{"formula": "orthorhombic Mg₃SeS₂", "sg": "Immm, No. 71", "xc": "GW (G0W0 from r2SCAN)", "calculated minimum direct band gap [eV]": 4.22, "Z(VBM)": 0.80, "CBM quasiparticle weight Z": 0.82, "calculated E_g^SOC [eV]": 4.17, "calculated direct band gap with SOC [eV]": 4.22}
{"formula": "monoclinic Na₃Y₂ScSe₆", "sg": "C2/m, No. 12", "xc": "r2SCAN+rVV10", "calculated minimum direct band gap [eV]": 2.48}
{"formula": "CuV2(PO4)3", "sg": "R-3c", "xc": "r2SCAN+U", "maximum zone-center phonon frequency without the nonanalytic correction [cm-1]": 1180, "fraction of the total IR intensity in the strongest line [%]": 29, "IR intensity of the strongest mode [km/mol per formula unit]": 10534, "volume-normalized sum of all IR mode intensities [km/mol per Å³]": 166.92, "position of the strongest IR band [cm-1]": 971}
{"formula": "trigonal LuAgP₂S₆", "sg": "P-31c, No. 163", "xc": "r2SCAN+rVV10", "ΔE_hull [meV atom⁻¹]": 0.0, "cohesive energy per atom [eV atom⁻¹]": 4.15, "D_calc [g/cm3]": 4.07}
{"formula": "triclinic ordered GeSe₀.₇₅S₀.₂₅", "sg": "P-1, No. 2", "case": "Hf on the Ge site (HfGe), 2i site at (0.24, 0.62, 0.62)", "xc": "HSE06", "remark": "further charges may be stable", "zero-phonon energy for hole capture at a centre of charge +1 [eV]": 0.81, "Franck–Condon relaxation energy on hole trapping by the +1 charge state [eV]": 0.16, "avg. phonon energy (h⁺ capture at q = +1) [meV]": 29, "classical barrier for nonradiative hole capture in charge state +1 [eV]": 0.64, "emission peak energy for radiative hole capture in charge state +1 [eV]": 0.65, "free-to-bound emission linewidth at 300 K (hole capture in charge state +1) [eV]": 0.23}
{"formula": "orthorhombic Rb₂VO₃", "sg": "Cmce, No. 64", "xc": "r2SCANh", "calculated minimum direct band gap [eV]": 2.04, "D_calc [g/cm3]": 3.86, "energy relative to the most stable decomposition products [meV atom⁻¹]": 47}
{"formula": "SnO", "sg": "Pca21", "case": "holes", "xc": "HSE06 with spin–orbit coupling", "thermoelectric power (TEP) at 600 K with doping of 1e+18 per cubic centimetre [μV/K]": 620, "thermoelectric power (TEP) at 600 K with doping of 1e+19 per cubic centimetre [μV/K]": 422, "thermoelectric power (TEP) at 600 K with doping of 1e+20 per cubic centimetre [μV/K]": 230, "thermoelectric power (TEP) at 600 K with doping of 1e+21 per cubic centimetre [μV/K]": 74}
{"formula": "rhombohedral YBiO₃", "sg": "R3c, No. 161", "case": "Ni interstitial (Niᵢ)", "xc": "the study of a defect (r2SCAN, against HSE06's band edges)", "defect formation enthalpy at mid-gap E_F under the growth conditions most favourable to the defect [eV]": 1.69, "interstitial formation energy at mid-gap (elemental reference) [eV]": 1.56}